First-principles data

intermetallic Mg2In2Bi (P4/mbm, no. 127) / r2SCAN+rVV10 / reflectivity at 450 nm 79 % / reflectivity at 550 nm 84 % / reflectivity at 633 nm 86 % / reflectivity at 650 nm 87 %
intermetallic AgAl3 (Pm-3m, no. 221), (221) surface / r2SCAN / specific surface energy 0.7 J/m²
SrZrN2 (strontium zirconium nitride) (R-3m, no. 166) / Boltzmann equation in the hybrid HSE06 / off-diagonal fraction κOD/κL at 300 K from phonon Boltzmann transport at the HSE06 level 7.31 % / κL,max/κL,min at 300 K (HSE06, BTE) 1.30 / HSE06 Boltzmann-transport lattice thermal conductivity κl along the poorest-conducting direction at 300 K 4.24 W/m-K / HSE06-BTE average phonon linewidth normalized by frequency at 300 K 5.91 % / average lattice thermal conductivity at 300 K (HSE06) 5.09 W/m-K
Cc Cu2SiSe3(010) on P21/m ZrSe3(001) / r2SCAN+rVV10 / W_sep 0.22 J/m² / minimum interfacial distance 2.77 Å / dipole-induced potential shift at the interface -0.13 eV
intermetallic CrPt5 (P4/mmm, no. 123) / r2SCAN (remark: doubtful) / volume per atom 15 Å³ per atom
Rb3La2NpSe6 (rubidium lanthanum neptunium selenide) (C2/m, no. 12) / HSE06 / calculated band gap Eg 2.1 eV
intermetallic Hf3CuZn2 (P4/mmm, no. 123) / r2SCAN / principal EFG component Vzz at the Cu site -0.80 ×10²¹ V/m² / Cu-site field-gradient asymmetry parameter 0.00 / abs(CQ) for Cu 4.23 MHz / highest Cu NQR frequency 2.11 MHz / principal EFG component Vzz at the Zn site -0.14 ×10²¹ V/m² / Zn-site field-gradient asymmetry parameter 0.00
La5Ga2Si (lanthanum gallium silicide) (I4/mcm, no. 140) / r2SCAN (remark: metallic, and in good metals electrons carry most of the heat) / K/G 2.33 / speed of sound (longitudinal) 3.50 km/s / transverse acoustic velocity 1.83 km/s / average sound velocity 2.05 km/s / Debye temperature 198 K / minimum lattice thermal conductivity κ_min 0.42 W/m-K